We ran r²SCANh on CsCl-type CsI in Pm-3m, No. 221 and found that its unit cell volume is 98.46 Å³ and its number of atoms in the cell is 2.
We ran PET-MAD-S 1.6 (machine-learned potential) on TaNbAsN in Cm, No. 8 and found that its unit cell volume (16 atoms) is 223.6 Å³ and its volume per atom is 13.97 Å³.